Zn2Mg6Se5STe2 in Fmm2 / HSE / volume of the unit cell: 1699 Å³ / number of formula units Z: 4 / volume per atom: 26.55 Å³
Zr2N2O in I4/mmm / MACE-MPA-0 (machine-learned potential) / volume of the unit cell (Z = 2): 182.8 Å³
ordered In0.5Ga0.5As in Cm / LDA / volume of the unit cell (16 atoms): 397.5 Å³
TlSr2N in Cmcm / r2SCAN+rVV10 / volume of the unit cell (Z = 4): 411.0 Å³
Mo4Sm2SrO16 in C2/c / HSE / volume of the unit cell (Z = 4): 1293 Å³ / volume per atom: 14.05 Å³
Zn4CuFe3 in Im-3m / PET-OMat-S (machine-learned potential) (remark: not the ground state) / volume of the unit cell: 203.1 Å³ / number of atoms in the cell: 16
Zr2GeO3 in P-6m2 / GGA-PBEsol / volume of the unit cell (Z = 1): 79.18 Å³
Ga2AlB3As6 in P3m1 / PBE+D3(BJ) / volume of the unit cell (12 atoms): 195.0 Å³ / volume per atom: 16.25 Å³
AuTa in P4/mmm / HISS / volume of the unit cell: 34.48 Å³ / number of formula units Z: 1
PuCrTlO6 in P-31c / r²SCAN / volume of the unit cell (Z = 2): 229.0 Å³ / volume per atom: 12.72 Å³
Al3Ga2Sb3As2 in R3m / LDA / volume of the unit cell (hexagonal axes): 773.5 Å³ / number of atoms in the cell: 30
In2CO in R-3m / r²SCAN / volume of the unit cell (hexagonal axes, Z = 6): 354.5 Å³
Th2PdAu3 in P-6m2 / r²SCAN / volume of the unit cell: 134.7 Å³ / number of formula units Z: 1 / volume per atom: 22.45 Å³
Ag3PO4 in C2/c / GGA-PBE / volume of the unit cell (32 atoms): 462.7 Å³
Cu2MgDy in Fm-3m / GGA-PBE / volume of the unit cell: 293.9 Å³ / number of formula units Z: 4 / volume per atom: 18.37 Å³
ThAuN in P4/nmm / r²SCAN / volume of the unit cell (Z = 2): 124.5 Å³
CoNiNa2O4 in P-1 / r²SCAN / volume of the unit cell: 152.2 Å³ / number of atoms in the cell: 16
CuPt-ordered In2AsSb / CHGNet 0.3.0 (machine-learned potential) / volume of the unit cell (hexagonal axes): 392.4 Å³ / number of formula units Z: 3
Pb3Si4 in R-3m / GGA-PBEsol / volume of the unit cell (hexagonal axes, Z = 6): 1178 Å³
BP in P63/mmc / rev-vdW-DF2 / volume of the unit cell: 63.73 Å³ / number of atoms in the cell: 4
GaNi2CaSi in I4mm / GGA-PBEsol / volume of the unit cell (Z = 2): 156.1 Å³
AgLa2O3H in Immm / GGA-PBEsol / volume of the unit cell (Z = 2): 198.0 Å³
Cs3Cu2(ClO4)Cl6 in Cm / r²SCAN / volume of the unit cell (32 atoms): 841.0 Å³
TiIr2W in P4/mmm / GGA-PBEsol / volume of the unit cell: 58.77 Å³ / number of formula units Z: 1
BiRhBaO6 in P312 / r²SCAN / volume of the unit cell: 146.4 Å³ / number of atoms in the cell: 9
C6H9TlF3NO in P2_1/c / vdW-DF-C09 / volume of the unit cell (84 atoms): 795.2 Å³
Ti4C3N in Pm-3m / r²SCAN / volume of the unit cell (Z = 1): 79.83 Å³
SnSe2 in Pbcn / r²SCAN / volume of the unit cell (12 atoms): 318.4 Å³
ordered Zn0.5Mg0.5O in Pmmn / LDA / volume of the unit cell (8 atoms): 73.39 Å³
Zr4MnRh3 in P4/mmm / MACE-MPA-0 (machine-learned potential) / volume of the unit cell (Z = 1): 140.3 Å³
Pb2MgCaP4 in I-42m / MACE-MPA-0 (machine-learned potential) / volume of the unit cell: 464.4 Å³ / number of formula units Z: 2 / volume per atom: 29.03 Å³
Cs4GaAlBi4 in P21/m / r²SCAN / volume of the unit cell: 923.8 Å³ / number of atoms in the cell: 20